DFT results

| Crystal | Functional | Remark | Result |
|---|---|---|---|
| Ga₂AsP (110) covered by CoAl | r2SCAN with HSE06 band edges | this method failed a lab check: a barrier's change between two contacts on one III–V crystal; this method failed a lab check: a barrier's change between two nitrides or other such compounds on Si or Ge | electron barrier 0.89 eV; hole barrier 0.92 eV |
| AlN (0001) covered by CuAl | r2SCAN with HSE06 band edges | this method failed its lab check | electron barrier 2.30 eV; hole barrier 3.31 eV |
| cubic ScS (100) on top of hexagonal MoTe₂ (0001) | r2SCAN+rVV10 with HSE06 band edges | this method failed a lab check: a barrier's change between two metals on one substrate | electron barrier 0.24 eV; hole barrier 0.97 eV |
| cubic Fe₄N (100) on top of zinc-blende AlSb (100), fit 2 | r2SCAN+rVV10 with HSE06 band edges | this method failed a lab check: a barrier's change between two metals on one substrate | electron barrier 1.15 eV; hole barrier 0.404 eV |
| Si (100) covered by CoSi, with Pd segregation | r2SCAN with HSE06 band edges | this method failed its lab check | electron barrier 0.64 eV; hole barrier 0.48 eV |
| GaSb (110) covered by Be | r2SCAN with HSE06 band edges | this method failed a lab check: a barrier's change between two contacts on one III–V crystal; this method failed a lab check: a barrier's change between two nitrides or other such compounds on Si or Ge | electron barrier 0.03 eV; hole barrier 0.51 eV |
| single-layer WSe₂/Re (101̄0) interface | r2SCAN+rVV10 with HSE06 band edges | this method failed a lab check: a barrier's change between two contacts, against spectra | electron barrier 0.753 eV; hole barrier 0.996 eV |
| Pd (111)/Zr-terminated orthorhombic perovskite-structured SrZrO₃ (010) stack | r2SCAN+rVV10 with HSE06 band edges | - | electron barrier 2.57 eV |
| Fm-3m Cu(111) on Pnma GeS(100) | r2SCAN+rVV10 with HSE06 band edges | this method failed a lab check: a barrier's change between two metals on one substrate | electron barrier 0.80 eV; hole barrier 0.88 eV |
| hexagonal NiSb (101̄1) on top of cubic SiC₂N₄ (110) | r2SCAN+rVV10 with HSE06 band edges | this method failed a lab check: a barrier's change between two metals on one substrate | electron barrier 3.36 eV; hole barrier 2.20 eV |
| rock-salt NdTe (100) on top of PbFCl-type BaHBr (001) | r2SCAN+rVV10 with HSE06 band edges | this method failed a lab check: a barrier's change between two metals on one substrate; 4f levels left out | electron barrier 0.537 eV; hole barrier 3.54 eV |
| Si (100) covered by VPt₃ | r2SCAN with HSE06 band edges | this method failed its lab check | electron barrier 0.67 eV; hole barrier 0.45 eV |
| CdS (0001) covered by RuB₂ | r2SCAN with HSE06 band edges | this method failed its lab check | electron barrier -0.18 eV; hole barrier 2.35 eV |
| Fm-3m Rh2P(100) on Fm-3m CaO(100) | r2SCAN+rVV10 with HSE06 band edges | this method failed a lab check: a barrier's change between two metals on one substrate | electron barrier 2.36 eV; hole barrier 2.96 eV |
| amorphous Al0.5Ta0.5O1.45N0.36 on 4H-SiC | r2SCAN with hybrid band edges | a learned potential made the glass; this method failed a lab check: barrier for electrons | electron barrier 0.0110 eV |
| fluorite-type PrH₂ (111) on top of hexagonal AlN (101̄0) | r2SCAN+rVV10 with HSE06 band edges | this method failed a lab check: a barrier's change between two metals on one substrate; 4f levels left out | electron barrier 2.41 eV; hole barrier 3.23 eV |